Calculated properties

According to HSEsol, Tl2CS3 (C2/c) has a unit-cell volume of 607.2 Å³, a number of formula units Z of 4 and a volume per atom of 25.30 Å³.

According to PET-OMat-S+D3(BJ) (machine-learned potential), Tl3Al3P3SbAs2 (P31m, No. 157) has a unit-cell volume of 311.5 Å³ and a number of formula units Z of 1.

According to r2SCAN+rVV10, 2H-tantalum(IV) selenide (P6_3/mmc, No. 194) has a unit-cell volume (Z = 2) of 134.0 Å³.

According to r²SCAN, LaBi2Pb (P4/mmm) has a unit-cell volume of 125.3 Å³ and a number of atoms in the cell of 4.

According to r²SCAN, ScV2Ge (Pmmm, No. 47) has a unit-cell volume (Z = 4) of 262.9 Å³.

At the PBEsol level, InGa3S2Se4 (P1) shows a unit-cell volume of 245.6 Å³, a number of formula units Z of 1 and a volume per atom of 24.56 Å³.

According to r2SCAN+D4, cubic spinel zinc indate has a unit-cell volume (56 atoms) of 705.8 Å³.

At the SevenNet-0+D3(BJ) (machine-learned potential) level, Al2GaP2As (Imm2, No. 44) shows a unit-cell volume of 251.7 Å³ and a number of atoms in the cell of 12.

According to OFR2, BaNbP2 (R-3m, No. 166) has a unit-cell volume (hexagonal axes) of 264.1 Å³ and a number of formula units Z of 3.

At the optPBE-vdW level, Rb2Sc2Bi2Se (I4/mmm, No. 139) shows a unit-cell volume (Z = 2) of 495.8 Å³ and a volume per atom of 35.41 Å³.

According to r²SCAN, BaSrTi2O6 (R3m) has a unit-cell volume (hexagonal axes, 30 atoms) of 374.7 Å³.

At the SOGGA level, TiFeIrGa (F-43m, No. 216) shows a unit-cell volume of 206.7 Å³ and a number of atoms in the cell of 16.

According to r2SCAN+rVV10, Ba6AsPo2I3 (C2/m, No. 12) has a unit-cell volume of 1025 Å³ and a number of atoms in the cell of 24.

At the r²SCAN level, K4Nb20WO55 (P4/m, No. 83) shows a unit-cell volume of 1353 Å³ and a number of atoms in the cell of 80.

At the r²SCAN level, MgRh7 (Fm-3m, No. 225) shows a unit-cell volume of 443.5 Å³ and a number of atoms in the cell of 32.

At the r²SCAN level, NiMnSb2O8 (Cmmm, No. 65) shows a unit-cell volume (24 atoms) of 255.7 Å³.

According to HSE06+D3, C9F5N (P-1, No. 2) has a unit-cell volume (Z = 2) of 408.3 Å³.

At the SCAN level, AlGa3P2AsSb (Pmm2, No. 25) shows a unit-cell volume of 182.2 Å³, a number of formula units Z of 1 and a volume per atom of 22.78 Å³.

According to PBEsol, Zn2HfGeO6 (R3, No. 146) has a unit-cell volume (hexagonal axes, Z = 3) of 314.4 Å³.

At the r²SCAN level, Sr3Co2Ni4P6 (Immm, No. 71) shows a unit-cell volume of 501.9 Å³, a number of atoms in the cell of 30 and a volume per atom of 16.73 Å³.

According to SCAN, Ti2Au (I4/mmm, No. 139) has a unit-cell volume of 100.4 Å³, a number of atoms in the cell of 6 and a volume per atom of 16.73 Å³.

According to LDA, HfCo4Ga3 (P4/mmm) has a unit-cell volume (8 atoms) of 96.35 Å³.

According to r²SCAN, Na2MgSiO4 (Pna2_1, No. 33) has a unit-cell volume of 404.8 Å³ and a number of atoms in the cell of 32.

According to LDA, GeSe2 (P41212) has a unit-cell volume (Z = 4) of 300.1 Å³.

At the PBEsol level, Ti3Ni2Cu (P-3m1, No. 164) shows a unit-cell volume (6 atoms) of 80.34 Å³.

At the r²SCAN level, Na2Li2CaBi2 (R-3m, No. 166) shows a unit-cell volume (hexagonal axes) of 557.4 Å³ and a number of formula units Z of 3.

According to r²SCAN, Cs2Zn3ZrF12 (R-3m, No. 166) has a unit-cell volume (hexagonal axes, 54 atoms) of 916.2 Å³.

At the PBEsol level, TiPt2Ag (I4/mmm) shows a unit-cell volume (Z = 2) of 121.2 Å³.

According to MACE-MPA-0 (machine-learned potential), Sn3GeN2 (P6_3/mmc, No. 194) has a unit-cell volume of 214.3 Å³ and a number of formula units Z of 2.

According to r²SCAN, V2WRu9 (R3m) has a unit-cell volume (hexagonal axes, Z = 3) of 492.1 Å³.

According to r²SCAN, Mn4MoN5 (R3m, No. 160) has a unit-cell volume (hexagonal axes, Z = 3) of 285.0 Å³.

According to r2SCAN+rVV10, V2TeSe3 (Pm, No. 6) has a unit-cell volume of 130.9 Å³, a number of formula units Z of 1 and a volume per atom of 21.82 Å³.